First-principles data

- orthorhombic Rb2Pt3ZrS6 (Fmmm): DFT (r2SCAN) E_coh with spin-orbit coupling 4.52 eV per atom
- HfS2Cl2 (C2/m): r2SCAN+rVV10 E_coh with spin-orbit coupling 4.63 eV per atom
- Ca3WN4 (Pmn21): DFT (r2SCAN) E_coh with spin-orbit coupling 5.40 eV per atom
- triclinic Li6Pt2O7 (P-1): DFT (r2SCAN) E_coh with spin-orbit coupling 4.20 eV per atom
- rhombohedral Y2MgHfO6 (R3): DFT (r2SCAN) E_coh with spin-orbit coupling 6.92 eV per atom
- tetragonal potassium hexachlorotantalate(IV) (I4/mmm): r2SCAN+rVV10 E_coh with spin-orbit coupling 3.89 eV per atom
- monoclinic Rb2TaCl4F2 (C2/m): r2SCAN+rVV10 E_coh with spin-orbit coupling 4.29 eV per atom
- monoclinic Y5CuW8O32 (C2): DFT (r2SCAN) E_coh with spin-orbit coupling 6.58 eV per atom
- HfHCl3 (Ima2): r2SCAN+rVV10 E_coh with spin-orbit coupling 4.08 eV per atom